NaTi(CN2)2 (R-3m), (11-20)-oriented surface by r²SCAN => specific surface energy 0.53 J/m2
SiBr2Cl2 (P21/c), (011)-oriented surface by r²SCAN+rVV10 => specific surface energy 0.09 J/m2